r2SCAN meta-GGA gives TmMg3 (Pm-3m, cubic) a cell volume V (4 atoms) of 103.2 Å³.